{"formula": "AgC2S2O6F6", "sg": "P-1", "case": "(010) surface, ending in O over F", "xc": "r2SCAN+rVV10", "μ_loc (topmost Ag atoms) [μB]": 0.46}